Simulation summary

compound  space group  case  method  remark  result
ordered Mg0.75Zn0.25O  Cm, No. 8  O_i defect  HSE06 hybrid DFT  further charges may be stable  (1+/0) level relative to the valence band maximum 0.68 eV; (1+/0) level's depth below the conduction band minimum 3.64 eV; (0/2−) level relative to the valence band maximum 3.14 eV; (0/2−) level's depth below the conduction band minimum 1.18 eV
strontium orthogermanate (Sr2GeO4)  Pna21, No. 33  Li_Sr defect, position 4a, x/a = 0.2, y/b = 0.71, z/c = 0.14  r2SCAN with HSE06 band edges  -  (1+/1−) level relative to the valence band maximum 0.85 eV; (1+/1−) level's depth below the conduction band minimum 4.62 eV
ordered Hf0.5Zr0.5O2  Pc, No. 7  La_Hf-Y_Hf pair, chemically ordered alloy  PBE0  -  (0/2−) level relative to the valence band maximum 1.55 eV
cubic indium phosphide  F-43m, No. 216  P_In-Si_In pair  r2SCAN meta-GGA  -  (3+/2+) level relative to the valence band maximum 0.04 eV; (2+/1+) level relative to the valence band maximum 0.30 eV
hexagonal La2O3  P-3m1  vacancy of La next to a vacancy of O  HSE06 hybrid DFT  v_La–v_O(-5) may not be converged  (3−/5−) level relative to the valence band maximum 5.27 eV; (3−/5−) level's depth below the conduction band minimum 0.04 eV
Bi2GeTe4  R-3m, No. 166  Vac_Te defect, on the 6c site with fractional coordinates (0, 0, 0.13)  HSE06 hybrid DFT  -  (2+/2−) level relative to the valence band maximum 0.62 eV; (2+/2−) level's depth below the conduction band minimum 0.38 eV
AlVO4  I-4  Mo on V's site  DD-RSH-CAM  -  (1+/0) level relative to the valence band maximum 5.43 eV; (1+/0) level's depth below the conduction band minimum 2.90 eV
alumotantite (aluminum tantalate)  -  Tm_Ta defect  HSE06 hybrid DFT  further charges may be stable; 4f levels left out  (1−/2−) level relative to the valence band maximum 0.96 eV; (1−/2−) level's depth below the conduction band minimum 4.00 eV
orthorhombic Sr2ScGaO5  -  Eu_Sr defect  r2SCAN with HSE06 band edges  -  (1+/0) level relative to the valence band maximum 2.54 eV; (1+/0) level's depth below the conduction band minimum 1.96 eV
C4H4BrN2NaO3  C2/c, No. 15  Vac_H defect, site (0.21, 0.04, 0.23), multiplicity 8, Wyckoff letter f  HSE06 hybrid DFT  -  (1+/0) level relative to the valence band maximum 1.27 eV; (1+/0) level's depth below the conduction band minimum 3.20 eV; (0/1−) level relative to the valence band maximum 1.86 eV; (0/1−) level's depth below the conduction band minimum 2.61 eV
chalcopyrite MgSnSb2  -  Al_Sn defect  HSE06 hybrid DFT  -  (0/1−) level relative to the valence band maximum 0.02 eV; (0/1−) level's depth below the conduction band minimum 1.00 eV
SrIn2O4  Pnma  F on O's site, site 4c at 0.48 0.25 0.28  HSE06 hybrid DFT  further charges may be stable  (1+/0) level relative to the valence band maximum 3.46 eV; (1+/0) level's depth below the conduction band minimum 0.02 eV
delta-gallium selenide  P63mc, No. 186  As_Se defect, Wyckoff position 2b at (1/3, 2/3, 0.61)  r2SCAN+rVV10 with HSE06 band edges  -  (0/1−) level relative to the valence band maximum 0.08 eV; (0/1−) level's depth below the conduction band minimum 1.78 eV
yttrium carbonate (Y2(CO3)3)  I213, No. 199  Li_i defect  HSE06 hybrid DFT  further charges may be stable  (1+/0) level relative to the valence band maximum 6.01 eV; (1+/0) level's depth below the conduction band minimum 1.72 eV
Ca2BiO2(AsO4)  Cmc21, No. 36  Mo_As defect  r2SCAN with HSE06 band edges  -  (1+/0) level relative to the valence band maximum 2.99 eV; (1+/0) level's depth below the conduction band minimum 1.54 eV; (0/1−) level relative to the valence band maximum 3.75 eV; (0/1−) level's depth below the conduction band minimum 0.78 eV
ordered BaHf0.5Ti0.5O3  P4mm, No. 99  Nb_Ti defect  DD-RSH-CAM  further charges may be stable  (1+/0) level relative to the valence band maximum 3.80 eV